Computed values

r2SCAN run on K2Ga3 in I4/mmm finished: mean longitudinal optical phonon energy = 13 meV
r2SCAN run on Na2TeO3 in P2_1/c finished: mean longitudinal optical phonon energy = 48 meV
r²SCAN+rVV10 and r²SCAN run on Sr2CaAs2 in Ibam finished: mean longitudinal optical phonon energy = 19 meV
r²SCAN+rVV10 and r²SCAN run on CaLaAsTe in R3m finished: mean longitudinal optical phonon energy = 25 meV
r2SCAN run on Ba3MoO6 in C2/m finished: mean longitudinal optical phonon energy = 58 meV
r²SCAN+rVV10 and r²SCAN run on YAgTeSe in P21 finished: mean longitudinal optical phonon energy = 24 meV
r2SCAN run on Cu4TiS4 in I-42m finished: mean longitudinal optical phonon energy = 43 meV
r2SCAN run on Cu3NbSe3S in R3m finished: mean longitudinal optical phonon energy = 37 meV
r2SCAN run on LiSrP in P6_3/mmc finished: mean longitudinal optical phonon energy = 33 meV
r2SCAN run on SrGe3S4 in Pm finished: mean longitudinal optical phonon energy = 26 meV
r²SCAN+U run on BaNiTeO6 in P312 finished: mean longitudinal optical phonon energy = 41 meV
r²SCAN+rVV10 and r²SCAN run on BaCaZnAs2 in Cmc2_1 finished: mean longitudinal optical phonon energy = 24 meV
r²SCAN+rVV10 and r²SCAN run on Ba2TmInSe5 in Cmc2_1 finished: mean longitudinal optical phonon energy = 21 meV
r2SCAN run on CaP6N12H4 in Cmce finished: mean longitudinal optical phonon energy = 86 meV
r²SCAN+rVV10 and r²SCAN run on MgAl2TeSe3 in P1 finished: mean longitudinal optical phonon energy = 40 meV
r2SCAN run on brannerite-type MgV2O6 in C2/m finished: mean longitudinal optical phonon energy = 80 meV
r²SCAN+rVV10 and r²SCAN run on Ba3PtSe2 in Immm finished: mean longitudinal optical phonon energy = 18 meV
r²SCAN+rVV10 and r²SCAN run on Mg5Te4Se in P3m1 finished: mean longitudinal optical phonon energy = 36 meV
r2SCAN run on ZnSc2GeO6 in R3 finished: mean longitudinal optical phonon energy = 76 meV
r2SCAN run on PbB4O7 in Pmn2_1 finished: mean longitudinal optical phonon energy = 59 meV
r2SCAN run on GaPO3Se in P1 finished: mean longitudinal optical phonon energy = 60 meV
r²SCAN+rVV10 and r²SCAN run on hexagonal LaBr3 in P63/m finished: mean longitudinal optical phonon energy = 23 meV
r2SCAN run on ScTiTaO6 in P4_2nm finished: mean longitudinal optical phonon energy = 89 meV
r2SCAN run on CaBiVO5 in Pbca finished: mean longitudinal optical phonon energy = 57 meV